Compound	Symmetry	Theory	Volume [Å^3/atom]
CuF₆InNi	P3̄1c, No. 163	r²SCAN+U	13